Simulation summary

- Ni3Sn4 (space group R-3m): r²SCAN absorptive part of the interband relative permittivity at 3 eV 17, absorptive part of the interband relative permittivity at 5 eV 8.1
- Zr2Rh2Zn (space group Immm): r²SCAN absorptive part of the interband relative permittivity at 0.5 eV 52, absorptive part of the interband relative permittivity at 0.75 eV 39, absorptive part of the interband relative permittivity at 1 eV 37, absorptive part of the interband relative permittivity at 1.25 eV 32, absorptive part of the interband relative permittivity at 1.5 eV 24, absorptive part of the interband relative permittivity at 2 eV 17
- MgIrGe2 (space group Cmcm, no. 63): r²SCAN absorptive part of the interband relative permittivity at 3 eV 14, absorptive part of the interband relative permittivity at 5 eV 11
- TiTa2S6 (space group C2/m): r2SCAN+rVV10 absorptive part of the interband relative permittivity at 0.5 eV 3.2, absorptive part of the interband relative permittivity at 0.75 eV 1.1, absorptive part of the interband relative permittivity at 1 eV 3.0, absorptive part of the interband relative permittivity at 1.25 eV 6.8, absorptive part of the interband relative permittivity at 1.5 eV 7.5, absorptive part of the interband relative permittivity at 2 eV 9.8
- CaPd6Sn6 (space group Immm, no. 71): r²SCAN absorptive part of the interband relative permittivity at 3 eV 12, absorptive part of the interband relative permittivity at 5 eV 8.0
- Sr4SbP2 (space group I-42d, no. 122): r2SCAN+rVV10 absorptive part of the interband relative permittivity at 0.5 eV 22, absorptive part of the interband relative permittivity at 0.75 eV 8.8, absorptive part of the interband relative permittivity at 1 eV 7.1, absorptive part of the interband relative permittivity at 1.25 eV 2.8, absorptive part of the interband relative permittivity at 1.5 eV 1.1, absorptive part of the interband relative permittivity at 2 eV 0.19
- Zr2MnIr (space group P4/mmm, no. 123): r²SCAN absorptive part of the interband relative permittivity at 0.5 eV 63, absorptive part of the interband relative permittivity at 0.75 eV 49, absorptive part of the interband relative permittivity at 1 eV 33, absorptive part of the interband relative permittivity at 1.25 eV 32, absorptive part of the interband relative permittivity at 1.5 eV 35, absorptive part of the interband relative permittivity at 2 eV 19
- Co2Pd (space group I4/mmm, no. 139): r²SCAN absorptive part of the interband relative permittivity at 3 eV 12, absorptive part of the interband relative permittivity at 5 eV 5.0
- Y3Ir2Zn (space group P4/mmm): r²SCAN absorptive part of the interband relative permittivity at 3 eV 9.7, absorptive part of the interband relative permittivity at 5 eV 11
- PrRuGe (space group P4/nmm): r²SCAN absorptive part of the interband relative permittivity at 0.5 eV 48, absorptive part of the interband relative permittivity at 0.75 eV 21, absorptive part of the interband relative permittivity at 1 eV 20, absorptive part of the interband relative permittivity at 1.25 eV 20, absorptive part of the interband relative permittivity at 1.5 eV 15, absorptive part of the interband relative permittivity at 2 eV 17
- In3Sn (space group Fm-3m, no. 225): r²SCAN absorptive part of the interband relative permittivity at 0.5 eV 41, absorptive part of the interband relative permittivity at 0.75 eV 39, absorptive part of the interband relative permittivity at 1 eV 40, absorptive part of the interband relative permittivity at 1.25 eV 58, absorptive part of the interband relative permittivity at 1.5 eV 47, absorptive part of the interband relative permittivity at 2 eV 19
- Ir2AuGa2 (space group P4/mbm): r²SCAN absorptive part of the interband relative permittivity at 0.5 eV 55, absorptive part of the interband relative permittivity at 0.75 eV 52, absorptive part of the interband relative permittivity at 1 eV 32, absorptive part of the interband relative permittivity at 1.25 eV 27, absorptive part of the interband relative permittivity at 1.5 eV 24, absorptive part of the interband relative permittivity at 2 eV 20